Computed values

Calculations on Mg6Ag5Au (space group Cmmm) with r2SCAN meta-GGA yield a computed band gap with SOC of 0.00 eV.
Calculations on SnGa₆Mg₂ (space group Imm2) with r2SCAN meta-GGA yield a computed band gap with SOC of 0.00 eV.
With r2SCAN meta-GGA, we obtain for IrZr₂Si (space group P2₁/m) a computed band gap with SOC of 0.00 eV.
With r2SCAN meta-GGA, we obtain for Al₃Pt₄La₂Si (space group P4̄m2) a computed band gap with SOC of 0.00 eV.
With r2SCAN meta-GGA, we obtain for Au₂Nb₅ (space group I4/mmm) a computed band gap with SOC of 0.00 eV.
Calculations on Sr2PtAu3Sn4 (space group P-4m2) with r2SCAN meta-GGA yield a computed band gap with SOC of 0.00 eV.
Calculations on Pd2InSe3 (space group P-3m1) with HSE06 hybrid DFT yield a computed band gap with SOC of 0.00 eV.
Calculations on PtIr₅Ti₆ (space group C2/m) with r2SCAN meta-GGA yield a computed band gap with SOC of 0.00 eV.
Calculations on Ag₆PtBa₁₂ (space group R3̄) with r2SCAN meta-GGA yield a computed band gap with SOC of 0.00 eV.
With r2SCAN meta-GGA, we obtain for InPtTeO₆ (space group P4₂nm) a computed band gap with SOC of 0.00 eV.
With HSE06 hybrid DFT, we obtain for a random alloy of AgGa0.367Al0.633O2 (space group R-3m) a computed band gap with SOC of 2.53 eV, a computed minimum direct band gap over the sampled k-points of 4.18 eV and a computed band gap bowing parameter of -0.09 eV.
With r2SCAN meta-GGA, we obtain for Pt₂FeW (space group P4/mmm) a computed band gap with SOC of 0.00 eV.
Calculations on hafnium silicon selenide (space group P4/nmm) with r2SCAN meta-GGA yield a computed band gap with SOC of 0.00 eV.
With r2SCAN meta-GGA, we obtain for Sn₅Ni₂La₄ (space group C2/m) a computed band gap with SOC of 0.00 eV.
With r2SCAN meta-GGA, we obtain for AuCu₂La₅ (space group I4/mcm) a computed band gap with SOC of 0.00 eV.
With r2SCAN meta-GGA, we obtain for PaYLi₂Se₄ (space group P2/m) a computed band gap with SOC of 0.00 eV.
With HSE06 hybrid DFT, we obtain for a statistically disordered mixed crystal of AgIn(Se₁₋ₓSₓ)₂ (x = 0.625) (space group I4̄2d) a computed band gap with SOC of 1.25 eV and a computed band gap bowing parameter of 0.02 eV.
With HSE06 hybrid DFT, we obtain for a statistically disordered mixed crystal of (AlₓLu₁₋ₓ)₂O₃ (x = 0.979) (space group R3̄c) a computed band gap with SOC of 7.55 eV, a computed band gap bowing parameter of 8.41 eV and a bowing parameter with spin-orbit coupling of 24.95 eV.
Calculations on a random alloy of Cu2CdSn0.25Ge0.75Se4 (space group I-42m) with HSE06 hybrid DFT yield a computed band gap with SOC of 0.77 eV and a computed band gap bowing parameter of 0.06 eV.
With HSE06 hybrid DFT, we obtain for Al₆MgO₁₀ (space group Cm) a computed band gap with SOC of 5.54 eV.
With r2SCAN meta-GGA, we obtain for Hf4SnC2P (space group P-6m2) a computed band gap with SOC of 0.00 eV.
Calculations on a random alloy of Zn2V1.5P0.5O7 (space group C2/m) with HSE06 hybrid DFT yield a computed band gap with SOC of 3.82 eV.
Calculations on BiAgPt (space group F4̄3m) with HSE06 hybrid DFT yield a computed band gap with SOC of 0.00 eV.
Calculations on Sn₆BaTe₈ (space group P3̄) with r2SCAN+rVV10 yield a computed band gap with SOC of 0.00 eV.